Calculated properties

At the GW (G₀W₀@r2SCAN) level, Ba2Cu2CoO2S2 in I4/mmm shows a quasiparticle weight at valence top of 0.71 and a quasiparticle weight at conduction bottom of 0.65. According to GW (G₀W₀@r2SCAN), rhombohedral lanthanum oxide fluoride in R-3m has a quasiparticle weight at valence top of 0.77 and a quasiparticle weight at conduction bottom of 0.82. According to GW (G₀W₀@r2SCAN), wurtz-stannite Ag2CdGeS4 has a quasiparticle weight at valence top of 0.76 and a quasiparticle weight at conduction bottom of 0.79. At the GW (G₀W₀@r2SCAN) level, Ba2CuWO6 in I4/mmm shows a quasiparticle weight at valence top of 0.68 and a quasiparticle weight at conduction bottom of 0.65. According to GW (G₀W₀@HSE06), AgAsSe2 in R-3m has a quasiparticle weight at valence top of 0.78 and a quasiparticle weight at conduction bottom of 0.79.